Calculated properties

Formula & Space group & Theory & Result \\
\hline
cubic aluminum nitride & F-43m, no. 216 & LDA & unit cell volume 81.36 Å³; number of formula units Z 4; volume per atom 10.17 Å³ \\
tetragonal SrCuSF & P4/nmm, no. 129 & optB88-vdW & unit cell volume 135.7 Å³; number of atoms in the cell 8 \\
cubic Cs$_{4}$NaCl$_{3}$ & Pm-3m, no. 221 & r²SCAN+rVV10 & cell volume V 377.5 Å³; number of formula units Z 1 \\
rhombohedral Ba$_{4}$SnS$_{5}$ & R-3m, no. 166 & r²SCAN & cell volume (hexagonal axes) 944.1 Å³; number of formula units Z 3 \\
orthorhombic In$_{2}$Ge$_{2}$Ga$_{2}$Te$_{5}$Se & Amm2, no. 38 & GGA-PBEsol & volume of the conventional unit cell 623.1 Å³; number of formula units Z 2 \\
triclinic SnF$_{3}$ & P-1, no. 2 & r²SCAN+rVV10 & unit cell volume 114.4 Å³; number of formula units Z 2 \\
cubic WNi$_{3}$ & Pm-3n, no. 223 & HSE & unit cell volume 93.30 Å³; number of atoms in the cell 8 \\
hcp strontium & P6$_{3}$/mmc, no. 194 & GGA-PBEsol & unit cell volume 104.7 Å³; number of atoms in the cell 2; volume per atom 52.35 Å³ \\